Crystal	Symmetry	Method	Result
BiLaK₂Te₄	P2/m, no. 10	r²SCAN+rVV10	K 3p electron count per atom (filled states) 6.0; potassium 3p band centre (filled states only, valence band top at zero) -13.43 eV; La 5d electron count per atom (filled states) 1.8; La 4f electron count per atom (filled states) 0.2; lanthanum 4f band centre (filled states only, valence band top at zero) -0.58 eV; Bi 6s electron count per atom (filled states) 2.0
WCs₃Cl₂F₆	C2/m, no. 12	r²SCAN+U	F 2p electron count per atom (filled states) 5.5; fluorine 2p band centre (filled states only, valence band top at zero) -4.93 eV
Gd2UN4	Pbam	r²SCAN	Gd 5d electron count per atom (filled states) 1.5; gadolinium 5d band centre (filled states only, valence band top at zero) -2.50 eV; Gd 4f electron count per atom (filled states) 7.1; gadolinium 4f band centre (filled states only, valence band top at zero) -3.69 eV; U 6d electron count per atom (filled states) 1.9; uranium 6d band centre (filled states only, valence band top at zero) -3.08 eV
Ti4NiGe3	I4/mcm	r²SCAN	Ge 4p electron count per atom (filled states) 3.2; centroid of the occupied Ge 4p PDOS (E_F = 0) -3.56 eV
BiPaO4	I41/amd	r²SCAN	Pa 5f electron count per atom (filled states) 1.5; protactinium 5f band centre (filled states only, valence band top at zero) -2.38 eV; O 2p electron count per atom (filled states) 4.8; oxygen 2p band centre (filled states only, valence band top at zero) -2.88 eV
Ni₇Sr₂	R3̄m, no. 166	r²SCAN	Ni 3d electron count per atom (filled states) 8.9; centroid of the occupied Ni 3d PDOS (E_F = 0) -1.76 eV
GaSr₂GeTe₅	Cmc2₁, no. 36	r²SCAN+rVV10	Te 5s electron count per atom (filled states) 1.8; centroid of the occupied Te 5s PDOS (E_F = 0) -10.71 eV; Te 5p electron count per atom (filled states) 4.7; centroid of the occupied Te 5p PDOS (E_F = 0) -2.08 eV
AlNaP₂S₆	Fdd2, no. 43	r²SCAN	Al 3p electron count per atom (filled states) 1.7; P 3p electron count per atom (filled states) 2.9; S 3p electron count per atom (filled states) 4.6; sulfur 3p band centre (filled states only, valence band top at zero) -2.14 eV
Sr2Pd4SnAs3	P-4m2	r²SCAN	Pd 4d electron count per atom (filled states) 9.3; centroid of the occupied Pd 4d PDOS (E_F = 0) -3.28 eV; Sn 5s electron count per atom (filled states) 1.5; centroid of the occupied Sn 5s PDOS (E_F = 0) -7.38 eV; Sn 5p electron count per atom (filled states) 2.7; centroid of the occupied Sn 5p PDOS (E_F = 0) -3.16 eV
W₄NbSi₁₀	I4/mmm, no. 139	r²SCAN	Nb 4d electron count per atom (filled states) 4.7; centroid of the occupied Nb 4d PDOS (E_F = 0) -2.72 eV; W 5d electron count per atom (filled states) 5.4; centroid of the occupied W 5d PDOS (E_F = 0) -3.23 eV; Si 3p electron count per atom (filled states) 2.7; centroid of the occupied Si 3p PDOS (E_F = 0) -4.78 eV
Y2ScRhGa3Si2	Amm2	r²SCAN	Ga 4s electron count per atom (filled states) 1.0; centroid of the occupied Ga 4s PDOS (E_F = 0) -7.30 eV; Ga 4p electron count per atom (filled states) 2.2; centroid of the occupied Ga 4p PDOS (E_F = 0) -3.75 eV; Si 3p electron count per atom (filled states) 3.0; centroid of the occupied Si 3p PDOS (E_F = 0) -3.23 eV
HoPr₂Cs₃Se₆	C2/m, no. 12	r²SCAN+rVV10	Cs 5p electron count per atom (filled states) 6.0; cesium 5p band centre (filled states only, valence band top at zero) -8.14 eV; Pr 5d electron count per atom (filled states) 1.8; Ho 5d electron count per atom (filled states) 1.8; Se 4p electron count per atom (filled states) 4.9; selenium 4p band centre (filled states only, valence band top at zero) -1.34 eV